Calculated properties

With r2SCAN+rVV10, we obtain for tetragonal ZnCN₂(110)/orthorhombic BaPdS₂(110) a W_sep of 0.59 J/m^2, a shortest distance across the interface of 2.47 angstrom and a potential step due to the interface dipole of 1.97 eV.
With r2SCAN+rVV10, we obtain for orthorhombic BaTiO₃(100)/tetragonal ZrO₂(001) a W_sep of 1.55 J/m^2, a shortest distance across the interface of 1.92 angstrom and a potential step due to the interface dipole of -0.485 eV.
Calculations on hexagonal Be(10-10)/ferroelectric orthorhombic ZrO₂(100) with r2SCAN+rVV10 (remark: this method failed a lab check: work of separation) yield a W_sep of 1.57 J/m^2.
Calculations on F-43m InSb(110) on F-43m GaN(110) with r2SCAN+rVV10 yield a W_sep of 0.937 J/m^2, a shortest distance across the interface of 2.28 angstrom and a potential step due to the interface dipole of -0.330 eV.
Calculations on hexagonal Ti₅Si₃(0001)/orthorhombic Bi₂O₂S(110) with r2SCAN+rVV10 (remark: this method failed a lab check: work of separation) yield a W_sep of 3.19 J/m^2.
With r2SCAN+rVV10, we obtain for orthorhombic perovskite-type YAlO₃(100) with a Ru(0001) overlayer (remark: this method failed a lab check: a work of adhesion's change between two substrates) a W_sep of 1.59 J/m^2, a work of adhesion Wad (at most 2γ_metal) of 1.59 J/m^2 and a Young–Dupré contact angle of 121 degrees.
With r2SCAN+rVV10, we obtain for δ-NbN(100)/cubic NaF(100) (remark: this method failed a lab check: work of separation) a W_sep of 1.38 J/m^2.
With r2SCAN+rVV10, we obtain for hexagonal Zr₃Al₃C₅(0001)/cubic TaN(100) a W_sep of 2.07 J/m^2, a shortest distance across the interface of 1.90 angstrom and a Φ(film) − Φ(substrate) of -0.284 eV.
With r2SCAN+rVV10, we obtain for tetragonal BaNb₇O₉(001)/fcc Cu(110), lattice match 3 a W_sep of 1.45 J/m^2, a shortest distance across the interface of 2.03 angstrom and a Φ(film) − Φ(substrate) of -1.39 eV.
With r2SCAN+rVV10, we obtain for fcc Ag(100)/tetragonal Ba₂ZrO₄(001) (remark: this method failed a lab check: work of separation) a W_sep of 0.736 J/m^2.
Calculations on tetragonal AgAlSe₂(101)/rhombohedral SrCN₂(01-12) with r2SCAN+rVV10 yield a W_sep of 0.918 J/m^2, a shortest distance across the interface of 1.89 angstrom and a potential step due to the interface dipole of 2.25 eV.
With r2SCAN+rVV10, we obtain for hexagonal NbSi₂(0001)/fcc Cu(100), lattice match 3 a W_sep of 3.19 J/m^2, a shortest distance across the interface of 2.31 angstrom and a Φ(film) − Φ(substrate) of -0.386 eV.
With r2SCAN+rVV10, we obtain for L21 Co₂FeAl(111)/trigonal BaMg₂Sb₂(0001) (remark: this method failed a lab check: work of separation) a W_sep of 2.26 J/m^2.
Calculations on P-6m2 WN(10-10) on P3121 Te(10-10) with r2SCAN+rVV10 (remark: this method failed a lab check: work of separation) yield a W_sep of 1.16 J/m^2.
Calculations on Imm2 Cu2SnTe3(121) on P6/mmm LaZn5(0001) with r2SCAN+rVV10 yield a W_sep of 1.65 J/m^2, a shortest distance across the interface of 2.62 angstrom and a Φ(film) − Φ(substrate) of 0.972 eV.
Calculations on B2 TbMg(110)/tetragonal TiAl₃(112) with r2SCAN+rVV10 yield a W_sep of 2.39 J/m^2, a shortest distance across the interface of 2.81 angstrom and a Φ(film) − Φ(substrate) of -0.526 eV.
With r2SCAN+rVV10, we obtain for Fm-3m HfN(100) on P63/mmc Ta4AlC3(0001) a W_sep of 2.77 J/m^2, a shortest distance across the interface of 2.74 angstrom and a Φ(film) − Φ(substrate) of -2.70 eV.
Calculations on cubic HfRu(110)/orthorhombic YBO₃(100) with r2SCAN+rVV10 (remark: this method failed a lab check: work of separation) yield a W_sep of 1.73 J/m^2.
With r2SCAN+rVV10, we obtain for tetragonal ZrS(001)/stannite Ag₂ZnSnS₄(001) (remark: this method failed a lab check: work of separation) a W_sep of 0.46 J/m^2.
With r2SCAN+rVV10, we obtain for bcc Li(110)/CsCl-type ThTe(110), lattice match 3 a W_sep of 1.19 J/m^2, a shortest distance across the interface of 2.82 angstrom and a Φ(film) − Φ(substrate) of 0.799 eV.
Calculations on spinel MgIn₂S₄(100)/hexagonal GaN(11-20) with r2SCAN+rVV10 yield a W_sep of 0.90 J/m^2, a shortest distance across the interface of 2.15 angstrom and a potential step due to the interface dipole of -0.18 eV.
Calculations on Fm-3m Cu(111) on R-3 MgPSe3(0001) with r2SCAN+rVV10 (remark: this method failed a lab check: work of separation) yield a W_sep of 0.681 J/m^2.
Calculations on anti-CdI2-type Ta₂C(01−12) with a Li(110) overlayer with r2SCAN+rVV10 yield a W_sep of 2.20 J/m^2, a work of adhesion Wad (at most 2γ_metal) of 1.10 J/m^2, a Young–Dupré contact angle of 0 degrees and a vertical distance across the interface of 1.75 angstrom.
Calculations on molybdite-type MoO₃(100) with a Ni(111) overlayer with r2SCAN+rVV10 (remark: this method failed a lab check: a work of adhesion's change between two substrates) yield a W_sep of 0.990 J/m^2, a work of adhesion Wad (at most 2γ_metal) of 0.994 J/m^2 and a Young–Dupré contact angle of 127 degrees.
Calculations on P-3m1 Pr2O3(0001) on P-31m SrSb2O6(11-20) with r2SCAN+rVV10 yield a W_sep of 1.96 J/m^2, a shortest distance across the interface of 1.94 angstrom and a potential step due to the interface dipole of -1.90 eV.
With r2SCAN+rVV10, we obtain for hexagonal MgB₂(10-11)/orthorhombic PdSe₂(001) (remark: this method failed a lab check: work of separation) a W_sep of 1.33 J/m^2.
With r2SCAN+rVV10, we obtain for fcc Pd(110)/cubic GaP(110) (remark: this method failed a lab check: work of separation) a W_sep of 2.67 J/m^2.
Calculations on hexagonal Mn₅Ge₃(10-10)/fcc Au(110) with r2SCAN+rVV10 yield a W_sep of 2.65 J/m^2, a shortest distance across the interface of 2.55 angstrom and a Φ(film) − Φ(substrate) of -0.209 eV.
With r2SCAN+rVV10, we obtain for rhombohedral NaInSe₂(01-12)/monoclinic Bi₂Se₃O₁₀(100) a W_sep of 0.74 J/m^2, a shortest distance across the interface of 2.32 angstrom and a potential step due to the interface dipole of -0.52 eV.
Calculations on Pnma GeS(100) on P3121 Te(10-10) with r2SCAN+rVV10 yield a W_sep of 0.32 J/m^2, a shortest distance across the interface of 3.43 angstrom and a potential step due to the interface dipole of 0.01 eV.
Calculations on C15 ZrW₂(100)/monoclinic HfTe₃(001) with r2SCAN+rVV10 yield a W_sep of 2.51 J/m^2, a shortest distance across the interface of 2.70 angstrom and a Φ(film) − Φ(substrate) of -1.42 eV.
Calculations on xenotime TbPO₄(110)/rhombohedral CaSnF₆(11-20) with r2SCAN+rVV10 yield a W_sep of 0.97 J/m^2, a shortest distance across the interface of 2.02 angstrom and a potential step due to the interface dipole of 0.51 eV.